DFT results

Hf2Pt2GaBi [I-42d] was studied in HSE06, where its calculated energy band gap equals 1.10 eV.
BaLaAuSi3 (barium lanthanum gold silicide) [Fmmm] was studied in r2SCAN, where its N(E_F) with SOC equals 0.54 per eV per atom.
Within rev-vdW-DF2, Cd2ScPd2 intermetallic [C2/m] is found to have a mean atomic volume of 17.9 A^3/atom.
Within r2SCAN, Sc5Ru3 intermetallic [P6_3/mcm] is found to have a rigidity modulus of 39 GPa and a Young's modulus of 105 GPa.
Li2VOF4 [Cc] was studied in r2SCAN+U, where its mean atomic volume equals 11.0 A^3/atom.
Within r2SCAN, K6CdO4 (potassium cadmium oxide) [P6_3mc] is found to have a second-order elastic constant C11 of 62.2 GPa, a second-order elastic constant C12 of 31.0 GPa, a second-order elastic constant C13 of 25.0 GPa, a second-order elastic constant C33 of 64.3 GPa and a second-order elastic constant C44 of 17.6 GPa.
Within r2SCAN, Y2PtAl8 intermetallic [P4/mmm] is found to have an absorption cross section per unit volume of a small sphere in water from 400 to 700 nm of 11 μm²/μm³ and an absorption cross section per unit volume of a small sphere in water from 700 to 1350 nm of 5.3 μm²/μm³.
RbMnICl2 [P2_1/m] was studied in r2SCAN+U+rVV10, where its magnetic moment per atom equals 0.00 μB/atom.